First-principles data

crystal	space group	system	theory	remark	result	experiment
CsTlCeF₆	No. 149	-	r²SCAN	-	E_hull 64 meV/atom; E_coh per atom 4.64 eV atom⁻¹; density 4.37 g/cc; DFT+SOC formation energy -3.286 eV atom⁻¹	-
In₆TeO₁₂	No. 148	-	HSE06	-	calculated bandgap energy 2.87 eV	-
GaP	No. 186	bands: hse06, direction: fastest, kelvin: 300, field: 100, length: 50	ensemble Monte Carlo (on r2SCAN's valleys corrected by HSE06)	with couplings borrowed from higher states	Monte Carlo electron mobility along the field 370 cm² V⁻¹ s⁻¹	-
Ca3In2As4	Pnnm	-	r2SCAN+rVV10	-	modulus of rigidity (G) 33.5 GPa; E 82.5 GPa; Poisson ratio (ν) 0.23; density 4.70 g/cc; bulk modulus 49.7 GPa; universal anisotropy index (5G_V/GR + KV/KR − 6) 0.36	Ca3In2As4 (orthorhombic): density 4.69 g/cm³ (calculated from X-ray cell)
Ca3MgSe4	P4/mmm	-	HSE06	-	calculated direct band gap 2.95 eV; calculated band gap including spin-orbit coupling 2.80 eV; calculated smallest same-k valence-to-conduction gap with SOC 2.80 eV	-
Sr₂Sc₂(B₂O₅)(BO₃)₂(010)	No. 2	O termination above SrO, from the bulk band edges	HSE06	-	E_vac − E_CBM 0.84 eV	-
RbSbB₂O₆	No. 9	-	r²SCAN	-	mh at 10° to [100] 3.2 m0; b-axis hole effective mass 5.2 m0; hole effective mass at 10° from the c* axis 5.6 m0	-
crystalline W₃TaC₄ in contact with amorphous HfO₂	-	-	r2SCAN with HSE06 band edges	a learned potential made the glass; doubtful	ΦBp 3.902 eV	-
Y₄SnTe₃	No. 139	-	r2SCAN+rVV10	-	unscreened free-carrier plasma energy ħω_p 4.15 eV; smallest principal Drude plasma energy ħω_p 3.78 eV; first (lowest) plasmon energy 15.80 eV; solar absorptance αs (opaque) 59 %; fraction of daylight transmitted by a 10-nm-thick film 45 %; bandwidth of hyperbolic dispersion 0.00 eV	-
CsTcF₆	No. 166	(0001) in-plane biaxial strain of +3%	r²SCAN	-	density 3.856 g/cc; average distance from each atom to its closest neighbor 2.050 Å; shortest F–X distance (X in the first shell) 1.878 Å; longest F–X distance (X = first-shell neighbor) 1.878 Å	-
ordered LiTaSe₀.₅S₁.₅	No. 156	-0.75% axial strain in the [11̄00] direction	r²SCAN	-	atomic volume 16.2 A^3/atom	-
C₆H₁₂N₂NiO₆	No. 4	-	r2SCAN+U+rVV10	-	E_hull 141 meV/atom; density 1.99 g/cc	-
NiRe₂O₈	No. 164	-	PBEsol+DMFT	-	long-time d-shell moment in the paramagnet (maximum over sites) 1.812 Bohr magnetons; highest instantaneous on-site magnetic moment of the d electrons 1.876 Bohr magnetons	-
Ni(O₂)₂(SO₄)₂	No. 2	-	HSE06	-	calculated direct band gap 0.81 eV	-
Fr₂SnCl₄	No. 139	-	r²SCAN	-	mh* (harmonic average over directions) 0.229 m0	-
YAu₂Zn₄	No. 136	-	r²SCAN	-	4d orbital population per Y atom (occupied states) 2.4; occupied Y 4d band centre relative to EF -2.74 eV; 5d orbital population per Au atom (occupied states) 9.7; occupied Au 5d band centre relative to EF -5.42 eV; 3d orbital population per Zn atom (occupied states) 10; occupied Zn 3d band centre relative to EF -7.75 eV	-
Sr₂Ti₃O₈	No. 12	-	PBEsol	-	energy at which optical absorption first reaches 10 per micrometre 3.380 eV; reflectance at 589 nm 17.57 %; RI at 589 nm 2.443; imaginary refractive index (589 nm) 0.000; RI at 193 nm 2.446; imaginary refractive index (193 nm) 1.193	-
LaAu2In3	C2/m	-	r²SCAN	-	EFG tensor eigenvalue Vzz for La 10.4 ×10²¹ V/m²; η of the EFG at La 0.48; magnitude of e²qQ/h at the La site 51.6 MHz; position of the highest-frequency peak in the lanthanum NQR spectrum 10.8 MHz	-
Co₂Pt₃(110)	No. 139	slab thickness = 5.7 Å	PBEsol	-	net spin moment 1.04 Bohr magnetons per atom	-
MgNa₂SnTe₄	No. 82	-	MGGAC	-	mh* (harmonic average over directions) 0.648 m0	-
cristobalite-He II (HeSiO₂)	-	-	r²SCAN	-	hole eff. mass (ab plane) 2.6 m0; mh* (∥ c) 1.2 m0	-
Y₃Ir₂AuIn₃	No. 189	-	r²SCAN	-	reflectance (λ = 450 nm) 51 %; reflectance (λ = 550 nm) 51 %; reflectance (λ = 633 nm) 50 %; reflectance (λ = 650 nm) 51 %	-
CaMgP₂O₇	No. 2	-	r²SCAN	-	second-order elastic constant C24 -7.0 GPa; second-order elastic constant C25 -0.9 GPa; second-order elastic constant C26 19.0 GPa; second-order elastic constant C34 -13.1 GPa; second-order elastic constant C35 -16.4 GPa; second-order elastic constant C36 -14.7 GPa	-
Ba2InTiS5	Cmc21	-	r2SCAN+rVV10	-	largest local spin moment inside an integration sphere 0.79 Bohr magnetons; average spin splitting in the highest 1 eV of occupied states 0.001 eV; average spin splitting within 1 eV above the conduction band minimum 0.006 eV; energy of the most stable non-altermagnetic spin configuration with respect to the most stable altermagnetic one 0.0 meV per magnetic atom	-